First-principles data

Crystal, Space group, Method, Result
Cu₃TaPdTe₄, P4̄3m, r2SCAN, volume of the unit cell (9 atoms) 222.3 Å³; volume per atom 24.70 Å³
CoGa₂VTe₆, C2, r2SCAN+rVV10, volume of the unit cell (Z = 2) 524.2 Å³; volume per atom 26.21 Å³
YScAg4, Cmmm, PET-OMat-S (machine-learned potential), volume of the unit cell 244.3 Å³; number of formula units Z 2
LaAu₅F₈, I4̄m2, r2SCANh+SOC, volume of the unit cell 516.7 Å³; number of formula units Z 2
HfZrSe2Te2, Pm, PBE+D3(BJ), volume of the unit cell 159.0 Å³; number of formula units Z 1
Hf₃Ir₃Co₃AlIn₂, Imm2, r2SCAN, volume of the unit cell (Z = 2) 379.0 Å³; volume per atom 15.79 Å³
Sr5Mn3O12F, P63/m, r2SCAN+U, volume of the unit cell 634.2 Å³; number of formula units Z 2; volume per atom 15.10 Å³
wurtzite SiGe, P6₃mc, r2SCAN, volume of the unit cell 85.56 Å³; number of formula units Z 2
Pb₄MgSeS₄, I4/m, r2SCAN, volume of the unit cell (20 atoms) 512.8 Å³
Ag₂Al, C2/m, PBEsol, volume of the unit cell (Z = 4) 194.6 Å³
PrNi₂In, Pmma, r2SCAN, volume of the unit cell (8 atoms) 148.7 Å³
Y3Mg7Ru, P63/mmc, r2SCAN, volume of the unit cell (Z = 2) 545.6 Å³
Hf₂Ti₂BiSb, I4mm, HSE03, volume of the unit cell 247.9 Å³; number of atoms in the cell 12
Hg₆SSe₂Te₃, P3m1, Stillinger-Weber (force field), volume of the unit cell 362.6 Å³; number of atoms in the cell 12
Co₂Cu₅, I4/mmm, MEAM (force field), volume of the unit cell 162.8 Å³; number of atoms in the cell 14
MnUF₆·3H₂O, C2/c, r2SCAN+U, volume of the unit cell 690.9 Å³; number of atoms in the cell 68
Na2RbBiI6, Fm-3m, SevenNet-0 (machine-learned potential), volume of the unit cell (Z = 4) 2120 Å³; volume per atom 53.01 Å³
Mg2SSe, I-42d, GAM, volume of the unit cell 401.1 Å³; number of formula units Z 4; volume per atom 25.07 Å³
Sr₂Sb₂O₂S₃, C2/c, r2SCAN, volume of the unit cell (Z = 4) 844.6 Å³
Fe₄CoPt, P2/m, r2SCAN, volume of the unit cell (6 atoms) 74.90 Å³
Ba2P7Cl, P21/m, r2SCAN+rVV10, volume of the unit cell 504.6 Å³; number of atoms in the cell 20
Co₄ZnAl₃, P4/mmm, r2SCAN, volume of the unit cell (8 atoms) 90.20 Å³
In₄PN₂Sb, Pm, r2SCAN, volume of the unit cell (Z = 1) 173.5 Å³
Mn9Ni3O16, C2, PBE+U, volume of the unit cell 636.2 Å³; number of formula units Z 2; volume per atom 11.36 Å³
NbFeP, Pnma, mBEEF, volume of the unit cell 148.0 Å³; number of formula units Z 4
AgMg₂GaS₄, I4̄2m, PBEsol, volume of the unit cell (Z = 2) 347.8 Å³
La₅Se₄I, R3̄m, r2SCAN, volume of the unit cell (hexagonal axes) 891.0 Å³; number of formula units Z 3
Pb₃₁TeSe₃₂, Cm, HSEsol, volume of the unit cell (Z = 2) 3647 Å³
silver gallium oxide (AgGaO₂), P3m1, SevenNet-0 (machine-learned potential), volume of the unit cell 56.87 Å³; number of atoms in the cell 4
Sr₃Ag₂Zn₂P₄, P3̄m1, r2SCAN, volume of the unit cell (Z = 1) 245.1 Å³
NiAuPb2, P-3m1, LDA, volume of the unit cell 82.85 Å³; number of atoms in the cell 4; volume per atom 20.71 Å³
HfZr₂NbS₈, C2/m, rev-vdW-DF2, volume of the unit cell (Z = 2) 510.7 Å³